Simulation summary

Compound, Space group, Theory, Result
CoPtSi2, Pmc2_1, PET-OMat-S (machine-learned potential), unit cell volume (Z = 2) 107.6 Å³
GaInN2, P3m1, PBEsol, unit cell volume 53.41 Å³; number of formula units Z 1
Bi2HgSn, Pm-3m, PBEsol, unit cell volume (Z = 4) 441.6 Å³
AsIn8P3Sb2, Pm, PET-MAD-S 1.6 (machine-learned potential), unit cell volume 341.9 Å³; number of formula units Z 1; volume per atom 24.42 Å³